{"formula": "zinc-blende SiGe", "sg": "F-43m", "case": "Sb_Si-V_Ge, long-range-ordered alloy", "xc": "HSE", "remark": "Sb_Si–v_Ge(-2) can rearrange into a lower defect; Sb_Si–v_Ge can rearrange into a lower defect; v_Ge(-3) can rearrange into a lower defect", "Eb for (Sb_Si-V_Ge)′′ from Sb_Si^{•} + V_Ge′′′ (energy cost of separating the pair) [eV]": 1.92}
{"formula": "C12H12BN8O4PbRe", "sg": "P-1", "xc": "r2SCAN+rVV10", "C11 [GPa]": 32.7, "C12 [GPa]": 13.1, "C13 [GPa]": 13.1, "C22 [GPa]": 21.4, "C23 [GPa]": 8.3, "C33 [GPa]": 30.3}
{"formula": "Pb9TiO11", "sg": "P4", "xc": "r2SCAN+rVV10", "C11 [GPa]": 134, "C12 [GPa]": 38.9, "C13 [GPa]": 24.7, "C33 [GPa]": 17.7, "C44 [GPa]": 25.7, "C66 [GPa]": 27.1}
{"formula": "Sc4IrPd2Ag", "sg": "R-3m", "xc": "r²SCAN", "C11 [GPa]": 184, "C12 [GPa]": 94.3, "C13 [GPa]": 87.4, "C33 [GPa]": 181, "C44 [GPa]": 44.7, "C14 [GPa]": -4.5}
{"formula": "NaOsSiO5", "sg": "C2/c", "xc": "r²SCAN", "E_f [eV per atom]": -2.0}
{"formula": "K2CaZnP2", "sg": "Ibam", "xc": "r2SCAN+rVV10", "E_f [eV per atom]": -0.7}
{"formula": "GdVO4(110) [I41/amd]/PbSe(100) [Fm-3m] interface", "xc": "r2SCAN+rVV10 with HSE06 band edges", "remark": "4f levels left out", "valence band offset Ev(GdVO4) − Ev(PbSe) [eV]": -4.08}
{"formula": "CdTe(10-12) slab", "sg": "P6422", "case": "terminated by CdTe over CdTe and CdTe, from the bulk band edges", "xc": "r2SCAN+rVV10", "surface electron affinity (EA) [eV]": 4.9, "experiment": "CdTe (F-43m): surface electron affinity 4.5 eV (300 K)"}
{"formula": "YPdZn2(001) slab", "sg": "Cmcm", "case": "terminated by Zn over YPd", "xc": "r²SCAN", "work function Φ [eV]": 4.2}
{"formula": "CuGeIrS4", "sg": "Imma", "case": "free carriers (electrons)", "xc": "HSE06 + SOC", "Seebeck coefficient S at T = 600 K and doping concentration 1e+18 cm⁻³ [uV/K]": -504, "Seebeck coefficient S at T = 600 K and doping concentration 1e+19 cm⁻³ [uV/K]": -310, "Seebeck coefficient S at T = 600 K and doping concentration 1e+20 cm⁻³ [uV/K]": -142, "Seebeck coefficient S at T = 600 K and doping concentration 1e+21 cm⁻³ [uV/K]": -51}
{"formula": "Zn3IrAu2", "sg": "P4/mmm", "xc": "r2SCAN+D3(BJ)-ATM", "electronic density of states near the Fermi level (within about 0.2 eV) [states/eV per atom]": 0.222}
{"formula": "Ba3In4Sn2", "sg": "C2/m", "xc": "r²SCAN", "5s-projected electron count per Sn site in the occupied bands": 1.4, "EF-referenced center of mass of the occupied Sn 5s partial DOS [eV]": -7.43, "5p-projected electron count per Sn site in the occupied bands": 3.3, "EF-referenced center of mass of the occupied Sn 5p partial DOS [eV]": -2.04}
{"formula": "GeSbSe", "sg": "C2/m", "xc": "r2SCAN+rVV10", "remark": "without LO-TO splitting", "top zone-centre optical mode [cm⁻¹]": 288}
{"formula": "Li2HPS4", "sg": "P1", "case": "ε_[100] = -3%, uniaxial", "xc": "HSE", "c-axis length [Å]": 6.434, "D_calc [g cm⁻³]": 1.900, "mean NN distance [Å]": 1.945, "mean ε_trans [%]": 1.260}
{"formula": "Co4Ir5", "sg": "I4/mmm", "xc": "r²SCAN", "remark": "metallic, and in good metals electrons carry most of the heat", "B/G ratio": 1.91, "longitudinal wave speed cL [km/s]": 5.11, "transverse wave speed cT [km/s]": 2.84, "Debye sound velocity vD [km/s]": 3.16, "θD [K]": 401, "amorphous limit of the lattice thermal conductivity [W/(m·K)]": 1.1}
{"formula": "Sc2AuGa3", "sg": "Pmm2", "xc": "r²SCAN", "ρ × λ (worst axis) [×10⁻¹⁶ Ω m²]": 22.0, "spin polarisation of the current [%]": -3}